Simulation summary

perturbation theory (r2SCAN) gives AgAs₂ in Pca2₁, #29 a high-frequency dielectric constant used as input to AMSET of 15.2. perturbation theory (r2SCAN) gives KNbSe₂ in P6₃/mmc, #194 a high-frequency dielectric constant used as input to AMSET of 11.0. perturbation theory (r2SCAN) gives InGa₇As₈ in F4̄3m, #216 (temperature: 600, bands: hse06, carriers: holes, doping: 19) a high-frequency dielectric constant used as input to AMSET of 12.0. perturbation theory (r2SCAN) gives Te₂Se₃Br in P1̄, #2 a high-frequency dielectric constant used as input to AMSET of 11.3. perturbation theory (r2SCAN) gives chalcopyrite CdSiSb₂ a high-frequency dielectric constant used as input to AMSET of 14.6. perturbation theory (r2SCAN) predicts that Cu4CdZnO8 in P2/c has a high-frequency dielectric constant used as input to AMSET of 10.2. perturbation theory (r2SCAN) predicts that Ga₃Te₂Se in Cmcm, #63 (temperature: 900, bands: hse06, carriers: electrons, doping: 19) has a high-frequency dielectric constant used as input to AMSET of 7.9. perturbation theory (r2SCAN) gives CdZnTeSe in R3m, #160 a high-frequency dielectric constant used as input to AMSET of 7.1. perturbation theory (r2SCAN) predicts that MgAs2P2 in P41212 (temperature: 900, bands: hse06, carriers: electrons, doping: 19) has a high-frequency dielectric constant used as input to AMSET of 10.1. perturbation theory (r2SCAN) gives Ag₂MgSiTe₄ in I4̄2m, #121 (temperature: 600, bands: hse06, carriers: holes, doping: 19) a high-frequency dielectric constant used as input to AMSET of 8.0. perturbation theory (r2SCAN) predicts that CdSb₂I₂ in R3̄m, #166 (temperature: 900, bands: hse06, carriers: electrons, doping: 19) has a high-frequency dielectric constant used as input to AMSET of 7.7. perturbation theory (r2SCAN) predicts that Sn2TeS in Pmn21 (temperature: 900, bands: hse06, carriers: holes, doping: 19) has a high-frequency dielectric constant used as input to AMSET of 14.3.